Formula, Symmetry, Case, Functional, Remark, top zone-centre optical mode [cm⁻¹]
ordered InAs0.25Sb0.75, P3m1, -, DFT-PBEsol, without LO-TO splitting, 203
C6H6N2OS2, P21, -, r²SCAN+D3(BJ), without LO-TO splitting, 3543
RhCdBr6, R-3, -, SevenNet-0 (machine-learned potential), without LO-TO splitting, 199
SnHgAg2S3Se, Cm, "+2% uniaxial strain along [010], other dimensions held", PET-MAD-S 1.6 (machine-learned potential), without LO-TO splitting, 312